Simulation summary

corundum-type Co$_{4}$Nb$_{2}$O$_{9}$ / PBE+U / high-frequency dielectric constant 5.74
CuCdCl4 (space group C2/c) / r2SCAN+rVV10 / ΔE$_{hull}$ 26 meV atom⁻¹ / crystal binding energy relative to isolated atoms 2.88 eV/atom / D$_{calc}$ 3.87 g/cm3
Ti$_{2}$Zn$_{3}$In$_{3}$ (space group Pmmm) / r2SCAN / number of electrons in occupied 3d states per Ti atom 3.2 / normalized first moment of the occupied Ti 3d projected density of states about E$_{F}$ -1.44 eV / number of electrons in occupied 3d states per Zn atom 10 / normalized first moment of the occupied Zn 3d projected density of states about E$_{F}$ -7.56 eV / number of electrons in occupied 5s states per In atom 1.2 / normalized first moment of the occupied In 5s projected density of states about E$_{F}$ -6.34 eV
BaCrF$_{4}$ (space group I4/mcm) / r2SCAN+U / B/G ratio 3.17 / longitudinal speed of sound 4.45 km s⁻¹ / transverse speed of sound 2.10 km s⁻¹ / average elastic wave velocity v$_{m}$ 2.36 km s⁻¹ / Debye characteristic temperature 274 K / minimum lattice thermal conductivity 0.73 W/(m K)